{"formula": "tetragonal ZrBa₄As₄", "sg": "P4₂/nmc, tetragonal", "case": "for T = 600 K", "xc": "r²SCAN+rVV10", "frequency ω at which the normalized cumulative κL reaches 50% [cm^-1]": 27, "frequency ω at which the normalized cumulative κL reaches 90% [cm^-1]": 75}
{"formula": "P312 SrGeTeO6(11-20) on Fm-3m LiF(100)", "xc": "r²SCAN+rVV10 with HSE06 band edges", "VBO (film − the substrate) [eV]": 1.62, "CBO (film − the substrate) [eV]": -4.98}
{"formula": "cubic NbCsN₂", "sg": "Fd3̄m, cubic", "case": "electrons", "xc": "r²SCAN+SOC", "Seebeck coefficient α for a doping density of 1e+18/cm³ at 300 K [μV/K]": -444, "Seebeck coefficient α for a doping density of 1e+19/cm³ at 300 K [μV/K]": -251, "Seebeck coefficient α for a doping density of 1e+20/cm³ at 300 K [μV/K]": -94, "Seebeck coefficient α for a doping density of 1e+21/cm³ at 300 K [μV/K]": -35}
{"formula": "Cu2HfS3", "sg": "P21/m", "case": "(010) surface, 5.5 Å film", "xc": "r2SCAN", "surface IP [eV]": 5.18}
{"formula": "tetragonal CeCdAs₂O₈", "sg": "I4̄m2, tetragonal", "xc": "r2SCAN", "As–O nearest-neighbor distance [Å]": 1.69, "Ce–O nearest-neighbor distance [Å]": 2.30, "Cd–O nearest-neighbor distance [Å]": 2.33}
{"formula": "orthorhombic Al₉Mg₂Ca₃", "sg": "Immm, orthorhombic", "xc": "r2SCAN", "3d-projected local density of states at the Fermi level per eV per calcium atom": 0.40, "3p-projected local density of states at the Fermi level per eV per aluminum atom": 0.29}
{"formula": "hexagonal W₂N", "sg": "P6₃/mmc, hexagonal", "xc": "r2SCAN", "DOS at the Fermi level [per eV per atom]": 0.53}
{"formula": "AlCl3", "case": "Zn substituting for Al in a sheet, 1 in 8", "xc": "HISS", "E_vac − E_CBM [eV]": 8.67}
{"formula": "tetragonal Al₉Cu₂Y", "sg": "I4₁/amd, tetragonal", "xc": "r2SCAN", "volume-normalised absorption cross-section of a small spherical particle in water over 400–700 nm [μm²/μm³]": 8.3, "volume-normalised absorption cross-section of a small spherical particle in water over 700–1350 nm [μm²/μm³]": 1.8}
{"formula": "orthorhombic GaPtYCa", "sg": "Amm2, orthorhombic", "xc": "LDA", "remark": "doubtful: it relaxed to a cell whose proportions differ from the given one's by over 8%", "ΔEf [eV per atom]": -0.86}
{"formula": "monoclinic Cu₃Ca₂Si", "sg": "Cm, monoclinic", "xc": "r2SCAN", "imaginary part of the interband dielectric function at 0.5 eV": 44, "imaginary part of the interband dielectric function at 0.75 eV": 43, "imaginary part of the interband dielectric function at 1 eV": 35, "imaginary part of the interband dielectric function at 1.25 eV": 29, "imaginary part of the interband dielectric function at 1.5 eV": 26, "imaginary part of the interband dielectric function at 2 eV": 19}
{"formula": "TmFe2Si2", "sg": "I4/mmm", "case": "(103) surface, ending in Fe over Si", "xc": "r2SCAN", "average surface stress (fxx + fyy)/2 (positive in tension) [N/m]": 0.6}
{"formula": "cubic ScRbCs₂F₆", "sg": "Fm3̄m, cubic", "case": "(110) surface, 6.6 Å thin film", "xc": "HISS+SOC", "surface IP [eV]": 9.10}
{"formula": "trigonal Sn₅C", "sg": "P3̄m1, trigonal", "xc": "r2SCAN", "remark": "the magnetic order is undecided", "largest site-resolved magnetic moment [Bohr magnetons]": 0.19, "magnetization [T]": 0.00, "abs(P(EF)) [%]": 0.00, "magnetic energy difference ΔE = E_other − EFM (lowest-energy other order) [meV per magnetic atom]": -1}
{"formula": "rhombohedral Si₃Te₄", "sg": "R3̄m, rhombohedral", "xc": "r²SCAN+rVV10", "ΔEf [eV per atom]": 0.10}
{"formula": "orthorhombic YB", "sg": "Cmcm, orthorhombic", "case": "(100) surface, 5.3 Å thin film", "xc": "PBEsol", "vacuum work function [eV]": 3.67}